Calculated properties

At the r²SCAN+D3(BJ) level, cubic Li₃AgBr₄ [Pm-3m] shows an energy of mixing from AgBr and LiBr in the Fm-3m structure of 26.41 meV/atom.